First-principles data

r2SCAN+rVV10 shifted to the HSE06 gap predicts that C12H9ClN4OS (space group P-1) has a principal refractive index at 589 nm (axis inclined 57° to c) of 1.58, a refractive index at 589 nm in a direction 39° from the b axis of 2.00 and a RI at 589 nm (vibration direction 29° from a) of 2.22.
r²SCAN gives UNiCaS3 (space group Cmcm) an average Bader charge of Ca of 1.53 e, an average Bader charge of Ni of 0.21 e, an average Bader charge of U of 1.94 e and an average Bader charge of S of -1.22 e.
r2SCAN+rVV10 gives the orthorhombic Ag3Sn(100)/rhombohedral Bi(0001) interface a work of separation of 0.743 J/m2, a minimum atom–atom distance between film and substrate of 2.88 angstrom and a ΔΦ (Ag3Sn relative to Bi) of 0.426 eV.
mBEEF predicts that AgPdZr (110) (space group I4mm) (film 4.9 angstroms in thickness) has an average DOS within approximately ±0.2 eV of the Fermi level of 0.746 states/eV per atom.
r²SCAN predicts that Ca2Au4Al3 (space group Cmce) has an interband part of Im ε(ω) at a photon energy of 0.5 eV of 112, an interband part of Im ε(ω) at a photon energy of 0.75 eV of 75, an interband part of Im ε(ω) at a photon energy of 1 eV of 49, an interband part of Im ε(ω) at a photon energy of 1.25 eV of 35, an interband part of Im ε(ω) at a photon energy of 1.5 eV of 27 and an interband part of Im ε(ω) at a photon energy of 2 eV of 17.
r2SCAN+U gives Ni2Ge3O8 (space group C2/m) a rigidity modulus of 80 GPa and a modulus of elasticity in tension of 207 GPa.
r2SCAN+rVV10 predicts that K2ScNpS4 (space group P2/m) has an electric field gradient (EFG) Vzz at scandium nuclei of 0.94 ×10²¹ V/m², an EFG asymmetry parameter η at the Sc site of 0.36, a magnitude of CQ(Sc) of 5.02 MHz and a maximum scandium nuclear quadrupole resonance (NQR) frequency of 1.06 MHz.
HSE predicts that the tungsten self-interstitial in WBa2O3F4 (space group Cc) (remark: further charges may be stable) has a (6+/5+) transition level above the valence band of 1.59 eV, a (6+/5+) transition level below the conduction band of 3.70 eV, a (5+/4+) transition level above the valence band of 2.84 eV, a (5+/4+) transition level below the conduction band of 2.46 eV, a (4+/3+) transition level above the valence band of 3.20 eV and a (4+/3+) transition level below the conduction band of 2.09 eV.
r2SCAN+rVV10 gives the rhombohedral CuAlO2(01-12)/cubic BaSnO3(100) interface a work of separation of 1.99 J/m2, a minimum atom–atom distance between film and substrate of 1.94 angstrom and an interface dipole barrier of 0.934 eV.
r2SCAN+rVV10 shifted to the HSE06 gap predicts that C8H7EuO9S (space group P-1) has a calculated offset of the absorption onset above the band gap of 0.00 eV, a threshold energy for direct absorption of 10 per micrometer of 2.75 eV, a direct absorption coefficient at 589 nm of 0.00 per μm and a photovoltaic efficiency limit of a 0.5 μm film from direct optical transitions of 8.8 %.
r²SCAN gives NdGa3(BO3)4 (space group R32) a no of 1.862 and a refractive index for polarisation parallel to the c-axis of 1.779.
GGA-PBEsol gives PdZrBa2O6 (space group Fm-3m) a Voigt–Reuss–Hill shear modulus of 96.61 GPa, an aggregate Young's modulus Y (VRH) of 243.0 GPa, a stiffness matrix element C11 of 328.9 GPa, a stiffness matrix element C12 of 86.03 GPa, a stiffness matrix element C44 of 82.86 GPa and a Voigt-Reuss-Hill Poisson ratio ν_VRH of 0.258.
r2SCAN with HSE06 band edges predicts that iron incorporated on the zirconium sublattice in ZrO2 (space group Pca21) (growth conditions giving the lowest defect formation energy) has a defect formation energy of the -3 charge state for EF at the valence band edge of 12.16 eV and a defect formation energy of the -4 charge state for EF at the valence band edge of 17.42 eV.
r²SCAN gives Pd3SrO6 (space group Cmmm) (evaluated at temperature T = 300 K) a lattice component of thermal conductivity (κl) of 35 W/(m·K), an isotopically pure κph of 36 W/(m·K), a κph with boundary scattering for 100 nm grains of 15 W/(m·K), a phonon thermal diffusivity of 13 mm²/s, a constant-volume heat capacity of 2.60 MJ/(m³ K) and a heat-capacity-weighted relative anharmonic linewidth (% of phonon frequency) of 0.56.
HSE gives Rh2TiGe2 (space group I4/mmm) a lowest zone-center optical phonon frequency (negative if imaginary) of 88.08 cm⁻¹.
r²SCAN predicts that Er4Si2O7S3 (space group I41/amd) (remark: 4f levels left out) has an E_above_hull of 4 meV per atom and a mass per unit volume of 6.88 g/cm3. In experiments on it, the density is 6.813 g/cm³ (tetragonal, from X-ray lattice parameters).